Q: What does r2SCAN+SOC give for tetragonal Ta$_2$ZrHfSi$_2$ (I4mm)?
A: The unit cell volume is 214.9 Å³, the number of atoms in the cell is 12 and the volume per atom is 17.91 Å³.

Task: estimate the DFT (r2SCAN) result for hexagonal Co$_3$ScGe$_2$ (P6/mmm).
Answer: unit cell volume (Z = 1) 82.20 Å³ and volume per atom 13.70 Å³

Task: estimate the DFT (r2SCAN) result for hexagonal titanium dioxide (P6$_4$22).
Answer: unit cell volume 177.2 Å³ and number of formula units Z 3

Task: estimate the PET-OMat-S (machine-learned potential) result for orthorhombic In$_2$RuFeSc$_2$ (Amm2).
Answer: unit cell volume (Z = 2) 216.8 Å³